DFT results

PET-OMAD-S (machine-learned potential) run on KMgBN₂ (I-4m2) finished: unit cell volume = 181.4 Å³, number of formula units Z = 2, volume per atom = 18.14 Å³
DFT-PBEsol run on KLaSe₂ (R-3m) finished: unit cell volume (hexagonal axes, 12 atoms) = 376.3 Å³
BEEF-vdW run on MgYNO (Pmc21) finished: unit cell volume (Z = 2) = 118.1 Å³, volume per atom = 14.76 Å³
SevenNet-l3i5 (machine-learned potential) run on SnSrTi₂O₆ (Amm2) finished: unit cell volume (20 atoms) = 255.5 Å³
WC run on RbLi₂F₃ (I4/mmm) finished: unit cell volume (12 atoms) = 148.3 Å³
DFT-PBEsol run on HfSnS₄ (Imma) finished: unit cell volume (Z = 4) = 546.5 Å³, volume per atom = 22.77 Å³
Stillinger-Weber (force field) run on zinc-blende CdTe (F-43m) finished: unit cell volume = 275.4 Å³, number of atoms in the cell = 8, volume per atom = 34.43 Å³
r2SCAN+rVV10 run on NO2Br (Cmc21) finished: unit cell volume (Z = 4) = 320.8 Å³
DFT-PBEsol run on Cu₂CoSnTe₄ (C2) finished: unit cell volume = 432.0 Å³, number of formula units Z = 2, volume per atom = 27.00 Å³
DFT-PBEsol run on CdZnSSe (P3m1) finished: unit cell volume = 93.96 Å³, number of formula units Z = 1, volume per atom = 23.49 Å³
HISS run on CaCuSn (P4/nmm) finished: unit cell volume (Z = 2) = 141.7 Å³
DFT-PBE run on Cu3Zn (P-6m2) finished: unit cell volume = 49.69 Å³, number of formula units Z = 1
DFT-r2SCAN run on Sr₂HfTiO₆ (Fm-3m) finished: unit cell volume (40 atoms) = 516.0 Å³, volume per atom = 12.90 Å³
DFT-PBE run on NaCu₂ (P6/mmm) finished: unit cell volume = 46.40 Å³, number of atoms in the cell = 3
DFT-r2SCAN run on Pb₃SiGe₄ (Amm2) finished: unit cell volume (Z = 2) = 463.9 Å³
PET-OMat-S (machine-learned potential) run on Ti2SiGe3 (C2) finished: unit cell volume (12 atoms) = 188.0 Å³
DFT-r2SCAN run on CdZn6Te7 (R3m) finished: unit cell volume (hexagonal axes) = 1237 Å³, number of atoms in the cell = 42
DFT-PBEsol run on InB₃P₃Sb (R3m) finished: unit cell volume (hexagonal axes) = 385.0 Å³, number of formula units Z = 3
PET-OMat-S (machine-learned potential) run on SbBN₂ (R3m) finished: unit cell volume (hexagonal axes, Z = 3) = 129.0 Å³
r2SCAN+rVV10 run on LiBa₂LuSi₂ (Pccm) finished: unit cell volume (12 atoms) = 352.7 Å³
DFT-PBEsol run on Si₃C₂Ge (P3m1) finished: unit cell volume (6 atoms) = 77.36 Å³
DFT-r2SCAN run on KTlPtF6 (P-31c) finished: unit cell volume (Z = 2) = 330.1 Å³, volume per atom = 18.34 Å³
DFT-r2SCAN run on BaCu2S2 (P-3m1) finished: unit cell volume (Z = 1) = 100.4 Å³
RPBE run on Ta2NbVO10 (Pm) finished: unit cell volume = 196.7 Å³, number of formula units Z = 1
DFT-r2SCAN run on Na₆OS₂ (P-3m1) finished: unit cell volume = 165.0 Å³, number of atoms in the cell = 9
DFT-PBEsol run on Cd₄SeTe₃ (Amm2) finished: unit cell volume = 521.5 Å³, number of atoms in the cell = 16, volume per atom = 32.59 Å³
MEAM (force field) run on TiCo (P-6m2) finished: unit cell volume = 26.32 Å³, number of formula units Z = 1, volume per atom = 13.16 Å³
PET-OMat-S (machine-learned potential) run on BaSrW2O6 (P4/mmm) finished: unit cell volume = 142.2 Å³, number of atoms in the cell = 10
DFT-r2SCAN run on Hf₄ZrRh (P4/mmm) finished: unit cell volume (6 atoms) = 124.5 Å³
r2SCAN+rVV10 run on C₄H₅IN₄O₂ (P-1) finished: unit cell volume = 366.4 Å³, number of formula units Z = 2, volume per atom = 11.45 Å³
DFT-PBE run on LiVO₂ (R3m) (remark: doubtful) finished: unit cell volume (hexagonal axes) = 104.5 Å³, number of atoms in the cell = 12
DFT-r2SCAN run on LaCuOS (P4/nmm) finished: unit cell volume = 134.8 Å³, number of formula units Z = 2